Simulation summary

| Crystal | Symmetry | Functional | Result |
|---|---|---|---|
| O6Ta2Ti | P42/mnm | r2SCAN | unit-cell volume 208.0 Å³; number of atoms in the cell 18 |
| GaInN2 | P4/mmm | PET-OMat-S (machine-learned potential) | unit-cell volume 46.44 Å³; number of formula units Z 1 |